Simulation summary

| formula | symmetry | method | magnetic moment per formula unit [μB] |
|---|---|---|---|
| ilmenite CdSnO3 | R-3 | HSE06+D3 | 0.00 |